Computed values

Calculations on ScPt4Al3 intermetallic in R-3m, no. 166 with r²SCAN yield a total DOS at the Fermi energy calculated with SOC of 0.28 per eV per atom and a cohesion energy calculated with SO coupling of 5.51 eV/atom.
With r²SCAN, we obtain for HfZrMn4 intermetallic in P63mc, no. 186 a total DOS at the Fermi energy calculated with SOC of 0.50 per eV per atom and a cohesion energy calculated with SO coupling of 4.27 eV/atom.
Calculations on indium tin antimonide (In2SnSb3) in Cc, no. 9 with r²SCAN+rVV10 yield a total DOS at the Fermi energy calculated with SOC of 0.34 per eV per atom.
Calculations on NiRh2Pt intermetallic in I4/mmm, no. 139 with r²SCAN yield a total DOS at the Fermi energy calculated with SOC of 1.21 per eV per atom and a cohesion energy calculated with SO coupling of 5.08 eV/atom.
Calculations on LaYPt intermetallic in P4/nmm, no. 129 with r²SCAN yield a total DOS at the Fermi energy calculated with SOC of 1.10 per eV per atom and a cohesion energy calculated with SO coupling of 5.27 eV/atom.
With r²SCAN, we obtain for CaLaAu10 intermetallic in Pmmm, no. 47 a total DOS at the Fermi energy calculated with SOC of 0.42 per eV per atom.
Calculations on SrIr3Ga2 intermetallic in P6/mmm, no. 191 with r²SCAN yield a total DOS at the Fermi energy calculated with SOC of 0.69 per eV per atom.
Calculations on LaHf2Rh2 in I4/mmm with r²SCAN yield a total DOS at the Fermi energy calculated with SOC of 0.84 per eV per atom and a cohesion energy calculated with SO coupling of 6.00 eV/atom.
With r²SCAN, we obtain for Y2FeIr4B4 in Fmmm a total DOS at the Fermi energy calculated with SOC of 0.17 per eV per atom and a cohesion energy calculated with SO coupling of 6.43 eV/atom.
With r²SCAN+rVV10, we obtain for La3PTe2 in P-3m1 a total DOS at the Fermi energy calculated with SOC of 0.46 per eV per atom.
Calculations on Ti3RuIr2 in P4/mmm with r²SCAN yield a total DOS at the Fermi energy calculated with SOC of 0.66 per eV per atom and a cohesion energy calculated with SO coupling of 6.34 eV/atom.
With r²SCAN, we obtain for YRuSn in Pnma a total DOS at the Fermi energy calculated with SOC of 0.62 per eV per atom.